- TiZn₂O₄ (P4₃22, #95): r2SCAN maximum Pockels coefficient r_max 0.29 pm/V, maximum electro-optic figure of merit n³r 3.07 pm/V, maximum electro-optic figure of merit n³r/ε (ε along the field) 0.15 pm/V
- AlAgGeTe₄ (I4̄, #82): r²SCAN and r²SCAN+rVV10 maximum Pockels coefficient r_max 10.7 pm/V, maximum electro-optic figure of merit n³r 348 pm/V, maximum electro-optic figure of merit n³r/ε (ε along the field) 28.8 pm/V
- TeSe₃O (P1, #1): r²SCAN and r²SCAN+rVV10 maximum Pockels coefficient r_max 19.1 pm/V, maximum electro-optic figure of merit n³r 583 pm/V, maximum electro-optic figure of merit n³r/ε (ε along the field) 24.0 pm/V
- AlZnON (Pmc2₁, #26): r2SCAN maximum Pockels coefficient r_max 2.19 pm/V, maximum electro-optic figure of merit n³r 19.6 pm/V, maximum electro-optic figure of merit n³r/ε (ε along the field) 2.25 pm/V